{"compound": "HgSiF₆", "space_group": "R3̄", "system": "(011̄2) face", "method": "r2SCAN+rVV10", "surface energy σ [J m⁻²]": 0.4}
{"compound": "Na₂UTe₂O₁₀", "space_group": "C2/m", "system": "(100) face, outermost layer Na, subsurface O", "method": "r2SCAN", "surface energy σ [J m⁻²]": 0.4}
{"compound": "MgPdF6", "space_group": "R-3", "system": "(01-12) surface, ending in F over 2 F", "method": "r2SCAN", "surface energy σ [J m⁻²]": 0.4}
{"compound": "Sc3ZrN4", "space_group": "Cmmm", "system": "(201) surface", "method": "r2SCAN", "surface energy σ [J m⁻²]": 1.4}
{"compound": "TmCo6Si4", "space_group": "P-6m2", "system": "(10-11) surface", "method": "r2SCAN", "surface energy σ [J m⁻²]": 2.4}
{"compound": "CaScTaIr₂", "space_group": "I4̄m2", "system": "(100) face, 6.5 Å film", "method": "PET-MAD-S 1.6 (machine-learned potential)", "surface energy σ [J m⁻²]": 1.7}
{"compound": "SrMg₂Ir₂", "space_group": "I4/mmm", "system": "(100) face, 10.9 Å film", "method": "PBEsol", "surface energy σ [J m⁻²]": 1.3}
{"compound": "CuAgAl", "space_group": "P4/nmm", "system": "(001) face", "method": "r2SCAN", "surface energy σ [J m⁻²]": 1.2}
{"compound": "CoPtF₆", "space_group": "R3̄", "system": "(011̄2) face, outermost layer F, subsurface 2 F", "method": "r2SCAN+U", "surface energy σ [J m⁻²]": 0.5}
{"compound": "NaGdZn6V16O48", "space_group": "C2", "system": "(111) surface", "method": "r2SCAN", "surface energy σ [J m⁻²]": 0.6}
{"compound": "Ti₃SiO", "space_group": "Cmcm", "system": "(131) face", "method": "r2SCAN", "surface energy σ [J m⁻²]": 1.9}
{"compound": "Nd2MgTiO6", "space_group": "P21/c", "system": "(11-3) surface", "method": "r2SCAN+rVV10", "surface energy σ [J m⁻²]": 1.6}
{"compound": "Y₂PS", "space_group": "R3̄m", "system": "(101̄7) face", "method": "r2SCAN", "surface energy σ [J m⁻²]": 1.1}
{"compound": "Sr3LuHfO5N", "space_group": "Cc", "system": "(11-1) surface", "method": "r2SCAN", "surface energy σ [J m⁻²]": 0.9}
{"compound": "DyZn₂", "space_group": "Imma", "system": "(011) face, outermost layer DyZn, subsurface Zn", "method": "r2SCAN", "surface energy σ [J m⁻²]": 1.1}
{"compound": "Rb₂Ga₂O(BO₃)₂", "space_group": "P2₁/c", "system": "(010) face, outermost layer O, subsurface 2 O", "method": "r2SCAN", "surface energy σ [J m⁻²]": 0.8}
{"compound": "TiTa2NbC4", "space_group": "P4mm", "system": "(110) surface, 6.6 Å film", "method": "HSEsol", "remark": "doubtful: it includes the strain energy of another functional's geometry", "surface energy σ [J m⁻²]": 1.8}
{"compound": "DyCuOSe", "space_group": "P4/nmm", "system": "(001) face", "method": "r2SCAN+rVV10", "surface energy σ [J m⁻²]": 1.0}
{"compound": "Na₆Cd₂O₂(O₂)₃", "space_group": "R3m", "system": "(0001) face", "method": "r2SCAN", "surface energy σ [J m⁻²]": 0.7}
{"compound": "LaOsGe₃", "space_group": "I4mm", "system": "(101) face", "method": "r2SCAN", "surface energy σ [J m⁻²]": 1.3}
{"compound": "Co₃PdN", "space_group": "Pm3̄m", "system": "(310) face", "method": "r2SCAN", "surface energy σ [J m⁻²]": 2.1}
{"compound": "Ba₂IrO₄", "space_group": "I4/mmm", "system": "(001) face, 6.6 Å film", "method": "PBEsol", "surface energy σ [J m⁻²]": 0.5}
{"compound": "Ba₃PdCd₃", "space_group": "C2/m", "system": "(201̄) face", "method": "r2SCAN", "surface energy σ [J m⁻²]": 0.3}
{"compound": "Cu₂ZnCl₄", "space_group": "I4̄2m", "system": "(101) face, 14.2 Å film", "method": "r2SCAN", "surface energy σ [J m⁻²]": 0.1}
{"compound": "Ra₂TeH₂", "space_group": "I4/mmm", "system": "(101) face, 4.2 Å film", "method": "HSE06", "surface energy σ [J m⁻²]": 0.4}
{"compound": "NaBC₆H₃F₅", "space_group": "P2₁", "system": "(102̄) face, outermost layer F, subsurface H", "method": "r2SCAN+rVV10", "surface energy σ [J m⁻²]": 0.2}
{"compound": "CaSb", "space_group": "P63/mmc", "system": "(10-10) surface, 12.3 Å film", "method": "HISS", "remark": "doubtful: it includes the strain energy of another functional's geometry", "surface energy σ [J m⁻²]": 0.5}
{"compound": "β-NaFeO2-type LiInS₂", "system": "(110) face", "method": "r2SCAN", "surface energy σ [J m⁻²]": 0.6}
{"compound": "Mg₂GeSe₄", "space_group": "I4̄", "system": "(121) face", "method": "r2SCAN+rVV10", "surface energy σ [J m⁻²]": 0.7}
{"compound": "Al2MnWO8", "space_group": "Cmmm", "system": "(010) surface, 9.7 Å film", "method": "PET-OMat-S (machine-learned potential)", "surface energy σ [J m⁻²]": 0.4}
{"compound": "YSc2N", "space_group": "R-3m", "system": "(11-20) surface, 8.1 Å film", "method": "SevenNet-0 (machine-learned potential)", "surface energy σ [J m⁻²]": 1.0}
{"compound": "Sc2Mn3Ru", "space_group": "C2/m", "system": "(20-1) surface, ending in half a plane of Mn over Sc", "method": "r2SCAN", "surface energy σ [J m⁻²]": 2.0}